DFT results

YMn2BC [Cm] by r2SCAN => resistivity times mean free path along worst axis 79.9 ×10⁻¹⁶ Ω m², spin polarisation of current 61 %
BiICl4 [C2/c] by r2SCAN+rVV10 => mean Bader charge (Bi) 1.74 e, mean Bader charge (I) 0.36 e, mean Bader charge (Cl) -0.52 e